Computed values

full-Heusler Fe$_2$TiSi | first-order quasi-harmonic phonons in HSE06 (with r2SCAN's k-mesh correction) | V(300 K) from first-order QHA with HSE06 11.19 Å³ per atom | proportion of the positive thermal expansion contribution cancelled by negative-Grüneisen phonons at room temperature in HSE06 0.00 %